Computed values

MoN in P6$_{3}$/mmc was studied in r²SCAN, where its highest phonon energy equals 76 meV.
Within PBEsol + spin-orbit coupling, BiNiSe in P213 is found to have a highest phonon energy of 26 meV.
Hf$_{2}$C in Fd$\bar{3}$m was studied in r²SCAN, where its highest phonon energy equals 83 meV.
YB in Cmcm was studied in r²SCAN, where its highest phonon energy equals 120 meV.
Within r²SCAN, Zr$_{3}$C in R$\bar{3}$m is found to have a highest phonon energy of 72 meV.
Holes in ordered Ga$_{0.125}$Al$_{0.875}$N in Cm was studied in PBEsol on HSE06 bands + spin-orbit coupling, where its highest phonon energy equals 112 meV.
Within PBEsol on HSE06 bands, n-type carriers in ordered ZnSe$_{0.25}$S$_{0.75}$ in P$\bar{4}$3m is found to have a highest phonon energy of 41 meV.
Within r²SCAN, WCoP$_{2}$ in P6$_{3}$/mmc is found to have a highest phonon energy of 54 meV.
Within r²SCAN, TbCoSi$_{2}$ in Cmcm is found to have a highest phonon energy of 53 meV.
Zr$_{5}$CuBi$_{3}$ in P6$_{3}$/mcm was studied in r²SCAN, where its highest phonon energy equals 30 meV.
Within r²SCAN, ordered Ta$_{0.5}$Nb$_{0.5}$Mn in P4/mmm is found to have a highest phonon energy of 38 meV.
BaSn in Cmcm was studied in r²SCAN, where its highest phonon energy equals 18 meV.
Within r²SCAN, TaW7 in P4/mmm is found to have a highest phonon energy of 28 meV.
N-type carriers in SO$_{3}$ in P2$_{1}$/c was studied in PBEsol on HSE06 bands (remark: The power factor isn't converged with the carriers' mesh of wavevectors), where its highest phonon energy equals 188 meV.
Within r²SCAN, Co$_{2}$Al$_{2}$Si in P$\bar{3}$m1 is found to have a highest phonon energy of 52 meV.
SrPdZn in Pnma was studied in r²SCAN, where its highest phonon energy equals 21 meV.
Within r²SCAN, LaOsSi$_{3}$ in I4mm is found to have a highest phonon energy of 53 meV.
Within r²SCAN, shandite Rh$_{3}$Tl$_{2}$S$_{2}$ is found to have a highest phonon energy of 50 meV.
Within r²SCAN, KAu$_{5}$ in P6/mmm is found to have a highest phonon energy of 23 meV.